Calculated properties

hexagonal diamond Si, 300 K; r²SCAN; a-axis κ_ph within one 100 nm crystallite: 41 W/(m·K); lattice thermal conductivity along the b axis within a single 100 nm grain: 41 W/(m·K); intragranular κ_lat along the c axis (grain size 100 nm): 36 W/(m·K)
HoRu₂Ge₂ (space group I4/mmm, tetragonal); r²SCAN; modulus of elasticity in shear: 65.3 GPa; Young's modulus E: 171 GPa; transverse contraction ratio: 0.31; density: 9.74 g/cm^3; bulk modulus B: 151 GPa; A_U: 0.18
Ti₆VSb (space group Amm2, orthorhombic); r²SCAN; density of states at the Fermi level: 0.83 per eV per atom
Pd₄BiAs (space group C2/c, monoclinic); r²SCAN; plasma frequency: 4.40 eV; Fermi-surface rms average of v_F: 5.21 ×10⁵ m/s; λ × ρ_0: 14.5 ×10⁻¹⁶ Ω m²; minimum plasma energy ħω_p: 3.19 eV; maximum plasma frequency: 5.13 eV; resistivity–mean free path product along the best axis: 10.4 ×10⁻¹⁶ Ω m²
C₇H₅KOS (space group C2/c, monoclinic), negative charge carriers (e⁻); HSE06 + spin-orbit coupling; thermopower at 900 K for a doping level of 1e+18 cm⁻³: -710 μV K⁻¹; thermopower at 900 K for a doping level of 1e+19 cm⁻³: -512 μV K⁻¹; thermopower at 900 K for a doping level of 1e+20 cm⁻³: -315 μV K⁻¹; thermopower at 900 K for a doping level of 1e+21 cm⁻³: -133 μV K⁻¹
Sr₇H₁₂Br₂ (space group P6̄, hexagonal), negative charge carriers (e⁻); r2SCAN + spin-orbit coupling; thermopower at 600 K for a doping level of 1e+18 cm⁻³: -767 μV K⁻¹; thermopower at 600 K for a doping level of 1e+19 cm⁻³: -569 μV K⁻¹; thermopower at 600 K for a doping level of 1e+20 cm⁻³: -372 μV K⁻¹; thermopower at 600 K for a doping level of 1e+21 cm⁻³: -186 μV K⁻¹
Mn₆OF₁₁ (space group C2, monoclinic); r2SCAN+U; single-crystal elastic constant C46: 12.2 GPa
Ni(111) [Fm3̄m] on Al₂O₃(0001) [R3̄c]; r2SCAN+rVV10 (remark: this method failed a lab check: work of separation); work of separation (WoS): 1.21 J/m2
NaPH₂ (space group C2/c, monoclinic); r²SCAN; H-site V_zz: 1.72 ×10²¹ V/m²; electric field gradient asymmetry η at the hydrogen nucleus: 0.17; magnitude of the H quadrupole coupling constant: 0.119 MHz; highest zero-field quadrupole resonance frequency of the H nuclei: 0.094 MHz
LaGe2TaO8 (space group I-4); HSE06 (remark: doubtful: it includes the strain energy of another functional's geometry); E_f: -2.4 eV per atom
Nb₃Mn₆GaGe₂ (space group Immm, orthorhombic); r²SCAN; modulus of elasticity in shear: 42 GPa; Young's modulus E: 113 GPa
In₂AlAs₃ (space group P6₃mc, hexagonal), (101̄0) slab, film 3.6 angstroms in thickness; r²SCAN; surface ionization potential: 5.3 eV
NiTiF₆ (space group R3̄, rhombohedral); HSE06; calculated E_g^dir: 5.01 eV
BaTbAgTe₃ (space group Cmcm, orthorhombic); r2SCAN+rVV10; single-crystal elastic constant C11: 80.5 GPa; single-crystal elastic constant C12: 30.6 GPa; single-crystal elastic constant C13: 19.7 GPa; single-crystal elastic constant C22: 58.6 GPa; single-crystal elastic constant C23: 24.6 GPa; single-crystal elastic constant C33: 79.5 GPa
TlMgNpBr6 (space group P-31c); r2SCAN+U; Np-site μ_spin magnitude (incl. SOC): 3.66 Bohr magnetons; net spin moment μ_S from a spin-orbit calculation: 3.89 μB per formula unit
double perovskite Sr₂InTaO₆, Mg_In; r2SCAN with HSE06 band edges; ZPL (e⁻ capture at q = 0): 4.89 eV; relaxation energy for electron capture in charge state 0: 1.25 eV; average vibrational quantum for electron capture by a centre of charge 0: 50 meV; lower-bound Huang-Rhys factor for capture of an electron by the defect with charge 0: 25.0; classical barrier for electron capture by multiphonon emission at a center of charge 0: 2.65 eV; free-to-bound emission peak (radiative electron capture, initial q = 0): 3.64 eV
C6H18MgN4O12S2 (space group P-1); r2SCAN+rVV10 shifted to the HSE06 gap; refractive index in the long-wavelength limit: 1.60; ε_∞: 2.55; RI at 589 nm: 1.62; zero-frequency electronic birefringence Δn(0): 0.171; birefringence Δn at 589 nm: 0.184; Abbe no.: 48
PdAl₃ (space group Pnma, orthorhombic); r²SCAN; Pd-site V_zz: 1.44 ×10²¹ V/m²; electric field gradient asymmetry η at the palladium nucleus: 0.35; magnitude of the Pd quadrupole coupling constant: 22.9 MHz; highest zero-field quadrupole resonance frequency of the Pd nuclei: 6.72 MHz
Ba₆Au₅Sn (space group Immm, orthorhombic); r²SCAN; imaginary part of the interband dielectric function at 0.5 eV: 38; imaginary part of the interband dielectric function at 0.75 eV: 37; imaginary part of the interband dielectric function at 1 eV: 34; imaginary part of the interband dielectric function at 1.25 eV: 17; imaginary part of the interband dielectric function at 1.5 eV: 13; imaginary part of the interband dielectric function at 2 eV: 6.6
FeW₂Cl₁₀ (space group C2/c, monoclinic); r2SCAN+U+rVV10; per-atom electron population of the occupied Fe(3d) states: 6.2; iron 3d band centre (filled states only, valence band top at zero): -3.63 eV; per-atom electron population of the occupied W(5d) states: 4.3; per-atom electron population of the occupied Cl(3p) states: 5.4; chlorine 3p band centre (filled states only, valence band top at zero): -3.31 eV
YScV₂O₈ (space group I4̄m2, tetragonal); r²SCAN; atomic volume: 13 Å^3/atom
Ca₅Ga₂Sb₆ (space group Pbam, orthorhombic); r2SCAN+rVV10; E_f: -0.9 eV per atom
NiSiO3 (space group C2/c), (110) surface; r2SCAN+U; surface energy σ: 1.1 J/m2
KBa₄Sb₃O (space group I4/mcm, tetragonal); r2SCAN+rVV10; single-crystal elastic constant C11: 56.7 GPa; single-crystal elastic constant C12: 12.4 GPa; single-crystal elastic constant C13: 18.3 GPa; single-crystal elastic constant C33: 51.9 GPa; single-crystal elastic constant C44: 20.6 GPa; single-crystal elastic constant C66: 16.7 GPa